Calculations on TaFe2 (space group P63/mmc) with r²SCAN yield a cell volume V (Z = 4) of 162.0 Å³. With PBEsol, we obtain for HfMoAs2 (space group Imm2) a unit cell volume (8 atoms) of 138.5 Å³. With r²SCAN, we obtain for LaMg2FeNi8 (space group R-3m) a unit cell volume (hexagonal axes) of 490.3 Å³, a number of formula units Z of 3 and a volume per atom of 13.62 Å³. With r²SCAN, we obtain for Ru2Rh (space group C2/c) a volume of the unit cell of 163.2 Å³, a number of atoms in the cell of 12 and a volume per atom of 13.60 Å³.